| formula | space group | theory | result |
|---|---|---|---|
| BaP10 | Cmc21 | HSE06 | calculated smallest direct band-gap energy E_g,dir 2.04 eV; calculated E_g^SOC 1.93 eV |
| Tl2Cu2PaS4 | C2/m, No. 12 | HSE06 | calculated smallest direct band-gap energy E_g,dir 1.19 eV |
| CuGaGe2P4 | Pc, No. 7 | HSE06 | calculated smallest direct band-gap energy E_g,dir 1.50 eV |
| Hf3TiO8 | I-42m, No. 121 | HSE06 | calculated smallest direct band-gap energy E_g,dir 5.41 eV; theoretical density 9.05 g/cm3; energy relative to competing phases 44 meV per atom |
| AgAuS2 | C2/m, No. 12 | GW (G0W0 from HSE06) | calculated smallest direct band-gap energy E_g,dir 1.38 eV; Z(VBM) 0.77; Z factor at the conduction band edge 0.78 |
| Tl5AmS4 | C2/m, No. 12 | HSE06 | calculated smallest direct band-gap energy E_g,dir 1.63 eV |
| K2NpSbO6 | Fm-3m, No. 225 | r²SCAN | calculated smallest direct band-gap energy E_g,dir 0.63 eV |
| Na3Ni2CoO6 | C2/m, No. 12 | HSE06 | calculated smallest direct band-gap energy E_g,dir 1.29 eV |
| Cr4SeS5 | C2, No. 5 | HSE06 | calculated smallest direct band-gap energy E_g,dir 1.40 eV |
| Mg8ZnN6 | P63/mcm, No. 193 | HSE06 | calculated smallest direct band-gap energy E_g,dir 2.18 eV |
| Ac2HfP2N6 | R-3m, No. 166 | HSE06 | calculated smallest direct band-gap energy E_g,dir 3.25 eV; calculated E_g^SOC 2.73 eV; calculated lowest direct bandgap including spin-orbit interaction 3.15 eV |
| CsRbBeSiTe4 | C2, No. 5 | HSE06 | calculated smallest direct band-gap energy E_g,dir 2.33 eV; calculated E_g^SOC 2.04 eV |
| BaSrPtO4 | I4mm, No. 107 | HSE06 | calculated smallest direct band-gap energy E_g,dir 1.21 eV; calculated E_g^SOC 0.79 eV; calculated lowest direct bandgap including spin-orbit interaction 1.35 eV |
| LaCo2AlO5 | P21 | HSE06 | calculated smallest direct band-gap energy E_g,dir 3.52 eV; theoretical density 5.00 g/cm3 |
| C30H38N6O4 | P-1, No. 2 | HSE06 | calculated smallest direct band-gap energy E_g,dir 3.89 eV; calculated E_g^SOC 3.81 eV |
| CdZn2Sn3N6 | I-4, No. 82 | HSE06 | calculated smallest direct band-gap energy E_g,dir 0.99 eV; calculated E_g^SOC 0.98 eV |